[r2SCAN] Hf2CoP2 (P63/mmc): shortest Co–P distance = 2.19 Å, shortest Hf–P distance = 2.60 Å
[HSE06 + spin-orbit coupling] In0.1875Ga0.8125As0.5P0.5/Al0.8125Ga0.1875As0.5625P0.4375 heterojunction on GaAs(110): conduction-band offset (Al0.8125Ga0.1875As0.5625P0.4375 minus In0.1875Ga0.8125As0.5P0.5) = 0.019 eV, valence-band offset (In0.1875Ga0.8125As0.5P0.5 minus Al0.8125Ga0.1875As0.5625P0.4375) = 0.388 eV, computed band gap E_g of In0.1875Ga0.8125As0.5P0.5 = 1.572 eV, computed band gap E_g of Al0.8125Ga0.1875As0.5625P0.4375 = 1.979 eV